DFT results

Mo(110) on YAlO3(100) (orthorhombic perovskite structure)
functional: r²SCAN+rVV10
remark: this method failed a lab check: a work of adhesion's change between two substrates
work of separation: 1.80 J/m²
work of adhesion (at most twice the metal's surface energy): 1.80 J/m²
contact angle: 118 degrees

Ba₂Nb₅O₉(001)/Ti₄O₅(001) stack
functional: r²SCAN+rVV10
work of separation: 2.36 J/m²
shortest distance across: 2.00 Å
contact potential: 1.04 eV

Fd-3m NdPt2(111) on Fd-3m LaPt2(111), fit 2
functional: r²SCAN+rVV10
work of separation: 3.73 J/m²
shortest distance across: 2.74 Å
contact potential: 1.62 eV

P63/mmc Ti2GaN(0001) on Pbca HfO2(010)
functional: r²SCAN+rVV10
remark: this method failed a lab check: work of separation
work of separation: 3.23 J/m²

MgCu₂(111)/Pd(111) stack
functional: r²SCAN+rVV10
work of separation: 4.24 J/m²
shortest distance across: 2.54 Å
contact potential: -0.699 eV

La₂Zr₂O₇(110)/PrAlO₃(101̄4) stack
functional: r²SCAN+rVV10
work of separation: 0.87 J/m²
shortest distance across: 2.07 Å
interface dipole: -0.72 eV

Pt(110)/MnIr(110) stack
functional: r²SCAN+rVV10
work of separation: 4.53 J/m²
shortest distance across: 2.34 Å
contact potential: 0.628 eV

HoS(100)/TiAl₃(001) stack
functional: r²SCAN+rVV10
work of separation: 2.59 J/m²
shortest distance across: 2.45 Å
contact potential: -1.87 eV

ScAl₃(111)/MoSe₂(0001) stack
functional: r²SCAN+rVV10
remark: this method failed a lab check: work of separation
work of separation: 0.38 J/m²

KMgF₃(110)/CuInSe₂(110) stack
functional: r²SCAN+rVV10
work of separation: 0.740 J/m²
shortest distance across: 2.23 Å
interface dipole: -0.668 eV

VN(100)/CaO(100) stack
functional: r²SCAN+rVV10
remark: this method failed a lab check: work of separation
work of separation: 1.24 J/m²

P42/nmc HfO2(001) on C2/c Nb2O5(111)
functional: r²SCAN+rVV10
work of separation: 1.70 J/m²
shortest distance across: 2.12 Å
interface dipole: 0.10 eV

LiCl(100)/CaZnF₄(001) stack
functional: r²SCAN+rVV10
work of separation: 0.907 J/m²
shortest distance across: 1.84 Å
interface dipole: -0.404 eV

FeBO₃(0001)/K₂Pt(111) stack
functional: r²SCAN+rVV10
work of separation: 0.747 J/m²
shortest distance across: 2.54 Å
interface dipole: 3.47 eV

NiSi₃P₄(100)/Ba₄Sb₂O(001) stack
functional: r²SCAN+rVV10
work of separation: 0.96 J/m²
shortest distance across: 2.60 Å
interface dipole: 2.08 eV

Re(0001) in contact with wurtzite-structured AlN(112̄0)
functional: r²SCAN+rVV10
remark: this method failed its lab check
work of separation: 2.29 J/m²
work of adhesion (at most twice the metal's surface energy): 2.29 J/m²
contact angle: 107 degrees

Sn(100)/Sb(0001) stack
functional: r²SCAN+rVV10
work of separation: 0.514 J/m²
shortest distance across: 3.10 Å
contact potential: 0.0151 eV

SrCO₃(001)/ScAlN₂(100) [wurtzite (11-20)] stack
functional: r²SCAN+rVV10
work of separation: 1.12 J/m²
shortest distance across: 2.20 Å
interface dipole: -1.64 eV

Pnma BaI2(001) on Pnma MgB4(001)
functional: r²SCAN+rVV10
work of separation: 0.564 J/m²
shortest distance across: 2.76 Å

W(110) in contact with rock salt-structured ZrC(001)
functional: r²SCAN+rVV10
work of separation: 3.67 J/m²
work of adhesion (at most twice the metal's surface energy): 3.67 J/m²
contact angle: 93.5 degrees
spacing: 1.63 Å

Ga₂Se₃(010)/ZnSe(110) stack
functional: r²SCAN+rVV10
work of separation: 0.997 J/m²
shortest distance across: 2.42 Å
interface dipole: -0.385 eV

SnS(100)/CuSbS₂(001) stack
functional: r²SCAN+rVV10
work of separation: 0.415 J/m²
shortest distance across: 2.64 Å
interface dipole: -0.276 eV

Ti(0001)/TiW(111) [bcc (111)] stack
functional: r²SCAN+rVV10
work of separation: 4.88 J/m²
shortest distance across: 2.49 Å
contact potential: 0.221 eV

K₂SO₄(100)/hexagonal GaN(112̄0) stack
functional: r²SCAN+rVV10
work of separation: 0.551 J/m²
shortest distance across: 1.96 Å
interface dipole: -1.74 eV

RuAl(100)/Rh(100) stack
functional: r²SCAN+rVV10
work of separation: 4.97 J/m²
shortest distance across: 2.42 Å
contact potential: -0.558 eV

Cu(111)/ZrS₂(0001) stack
functional: r²SCAN+rVV10
remark: this method failed a lab check: work of separation
work of separation: 0.998 J/m²

Ag₂BaSnS₄(001)/monoclinic BiVO₄(111̄) stack
functional: r²SCAN+rVV10
work of separation: 0.372 J/m²
shortest distance across: 2.46 Å
interface dipole: 0.558 eV

Pt₂Si(100)/LaTe(100) stack
functional: r²SCAN+rVV10
work of separation: 2.09 J/m²
shortest distance across: 2.78 Å
contact potential: 2.58 eV

TaB₂(101̄2)/CuAlS₂(110) stack
functional: r²SCAN+rVV10
remark: this method failed a lab check: work of separation
work of separation: 1.85 J/m²

Immm LiC(101) on P63/mmc BN(0001)
functional: r²SCAN+rVV10
work of separation: 0.291 J/m²
shortest distance across: 2.73 Å
interface dipole: 0.266 eV

RuSe₂(100)/LiAlGe(100) stack
functional: r²SCAN+rVV10
work of separation: 1.55 J/m²
shortest distance across: 2.39 Å
interface dipole: 0.50 eV

KF(100)/TlCl(100) stack
functional: r²SCAN+rVV10
work of separation: 0.20 J/m²
shortest distance across: 2.78 Å
interface dipole: -0.29 eV